Co2 Ir2 Rh1 [P-3m1] by r2SCAN meta-GGA (remark: metallic, and in good metals electrons carry most of the heat) -> Pugh's ductility index (B/G) 1.79, P-wave velocity V_P 5.66 km/s, transverse sound velocity 3.20 km/s, average speed of sound 3.56 km/s, characteristic Debye temperature Θ 451 K, minimum lattice thermal conductivity 1.2 W/m·K